CrFeH [Pmma], +0.75% biaxial strain in the (100) plane
functional: PBEsol
N(E) within ~0.2 eV of EF: 0.775 states/eV per atom
strain energy: 1.570 meV per atom
average in-plane stress (σxx + σyy)/2 (tensile > 0): 4.393 GPa

Hf2GaGe3 [R-3m]
functional: r2SCAN
N(E) within ~0.2 eV of EF: 0.584 states/eV per atom
free-carrier plasma energy averaged over all directions: 5.000 eV
free-carrier plasma energy in the ab plane: 5.363 eV
bare c-axis plasma frequency ωp,c: 4.177 eV
(ρλ)_avg over directions: 11.81 10⁻¹⁶ Ω m²
ab-plane ρ × λ: 10.47 10⁻¹⁶ Ω m²

HfPo [P63/mmc]
functional: HSE06
N(E) within ~0.2 eV of EF: 0.242 states/eV per atom

BaY [Pmmn]
functional: HSE12s
N(E) within ~0.2 eV of EF: 1.292 states/eV per atom
average Fermi velocity: 2.428 10⁵ m/s

Mn2CoGa [F-43m], +0.8% biaxial strain in the (111) plane
functional: WC
N(E) within ~0.2 eV of EF: 1.360 states/eV per atom
average Fermi velocity: 1.720 10⁵ m/s
spin polarization near the Fermi level: -37.19 %
maximum local spin moment: 2.894 Bohr magnetons

Fe7Co3 [P3m1]
functional: vdW-DF2
N(E) within ~0.2 eV of EF: 1.427 states/eV per atom
spin polarization near the Fermi level: -55.00 %
maximum local spin moment: 2.497 Bohr magnetons

TlPtBiO6 [P312], +1.6% biaxial strain in the (10-10) plane, other dimensions held
functional: SOGGA
N(E) within ~0.2 eV of EF: 0.212 states/eV per atom
strain energy: 4.753 meV per atom
average in-plane stress (σxx + σyy)/2 (tensile > 0): 3.896 GPa

Ca3Zn [P-6m2]
functional: PBEsol
N(E) within ~0.2 eV of EF: 1.171 states/eV per atom
arithmetic mean of the Voigt and Reuss shear moduli: 7.21 GPa
modulus of elasticity (Hill average): 19.38 GPa
C11: 26.22 GPa
C12: 18.33 GPa
C13: 13.25 GPa

SrMgGaGe2 [I-4m2], (100) surface, 4.3 Å film
functional: HSE06
N(E) within ~0.2 eV of EF: 0.695 states/eV per atom

SrCd5 [F-43m]
functional: LDA
N(E) within ~0.2 eV of EF: 0.407 states/eV per atom
C11: 52.06 GPa
C12: 72.66 GPa
C44: 18.72 GPa

Sc5Sb [Cmmm]
functional: mBEEF
N(E) within ~0.2 eV of EF: 1.470 states/eV per atom

La2LiAuIn4 [Amm2]
functional: AM05
N(E) within ~0.2 eV of EF: 0.513 states/eV per atom

VPt3 [Pm-3m], +2% biaxial strain in the (001) plane
functional: PBEsol
N(E) within ~0.2 eV of EF: 1.102 states/eV per atom
spin polarization near the Fermi level: 74.37 %
maximum local spin moment: 1.399 Bohr magnetons
strain energy: 12.82 meV per atom
average in-plane stress (σxx + σyy)/2 (tensile > 0): 6.808 GPa
observed: unstrained VPt3 (phase not stated): ordered moment 1 μB (for V, 1.7 K, atomically ordered)

Zr2V3Mn [R-3m]
functional: MS0
N(E) within ~0.2 eV of EF: 1.048 states/eV per atom

Ag4SnBi [F-43m]
functional: HISS
N(E) within ~0.2 eV of EF: 0.414 states/eV per atom

Fe6InGe [P4/mmm], on the lattice of Fe6AlGe
functional: r2SCAN
N(E) within ~0.2 eV of EF: 0.422 states/eV per atom
spin polarization near the Fermi level: 4.83 %
maximum local spin moment: 2.632 Bohr magnetons

half-Heusler TiNiSb(110) surface, 8.3 Å film
functional: HSE06
N(E) within ~0.2 eV of EF: 0.356 states/eV per atom

Pd4Zn3Al [I4/mmm]
functional: PBEsol
N(E) within ~0.2 eV of EF: 0.338 states/eV per atom
C11: 275.4 GPa
C12: 79.50 GPa
C13: 143.8 GPa
C33: 228.9 GPa
C44: 83.34 GPa

Ta3Cu2Al3(11-20) surface [P3m1], 6.5 Å film
functional: HSE06
N(E) within ~0.2 eV of EF: 0.392 states/eV per atom

NbAl3 [P63/mmc]
functional: vdW-DF3-opt2
N(E) within ~0.2 eV of EF: 0.540 states/eV per atom

Ni3Cu [R-3m], (11-20) surface, 7.4 Å film
functional: BEEF-vdW
N(E) within ~0.2 eV of EF: 1.340 states/eV per atom
spin polarization near the Fermi level: -78.05 %
maximum local spin moment: 0.746 Bohr magnetons

CMo2 [P-3m1], +1.5% biaxial strain in the (10-10) plane, other dimensions held
functional: mBEEF
N(E) within ~0.2 eV of EF: 0.477 states/eV per atom
average Fermi velocity: 6.338 10⁵ m/s
strain energy: 11.22 meV per atom
average in-plane stress (σxx + σyy)/2 (tensile > 0): 9.554 GPa

NbW4Mo(100) surface [C2/m], 15.5 Å film
functional: LDA
N(E) within ~0.2 eV of EF: 0.608 states/eV per atom

CoAg4Cu5 [P3m1]
functional: LDA
N(E) within ~0.2 eV of EF: 0.719 states/eV per atom
maximum local spin moment: 0.000 Bohr magnetons
spin polarization near the Fermi level: -35.84 %

ScNbCoSi2 [C2/m]
functional: AM05
N(E) within ~0.2 eV of EF: 0.703 states/eV per atom

Ti4RhCo3 [P4/mmm]
functional: WC
N(E) within ~0.2 eV of EF: 1.165 states/eV per atom
spin polarization near the Fermi level: 16.03 %
maximum local spin moment: 0.931 Bohr magnetons

L12 Ni3Pt
functional: r2SCAN
N(E) within ~0.2 eV of EF: 1.261 states/eV per atom
spin polarization near the Fermi level: -76.71 %
arithmetic mean of the Voigt and Reuss shear moduli: 93.46 GPa
modulus of elasticity (Hill average): 246.5 GPa
C11: 324.1 GPa
C12: 177.7 GPa

TiMn2Ga [Fm-3m], +2.4% biaxial strain in the (001) plane, other dimensions held
functional: r2SCAN
remark: doubtful
N(E) within ~0.2 eV of EF: 0.702 states/eV per atom
average Fermi velocity: 4.177 10⁵ m/s
spin polarization near the Fermi level: -32.42 %
maximum local spin moment: 3.429 Bohr magnetons
strain energy: 9.704 meV per atom
average in-plane stress (σxx + σyy)/2 (tensile > 0): 4.269 GPa

Sc6SiGeC2 [Fm-3m], +0.8% biaxial strain in the (001) plane
functional: WC
N(E) within ~0.2 eV of EF: 0.483 states/eV per atom

Ba3Ga4Ge2 [C2/m], +0.75% biaxial strain in the (001) plane
functional: BEEF-vdW
N(E) within ~0.2 eV of EF: 0.436 states/eV per atom

Zr3Mo [Immm]
functional: PBEsol+SOC
N(E) within ~0.2 eV of EF: 1.074 states/eV per atom

fluorite-type AuIn2, +3% biaxial strain in the (110) plane
functional: PBEsol
N(E) within ~0.2 eV of EF: 0.351 states/eV per atom
average Fermi velocity: 11.24 10⁵ m/s
strain energy: 11.85 meV per atom
average in-plane stress (σxx + σyy)/2 (tensile > 0): 2.585 GPa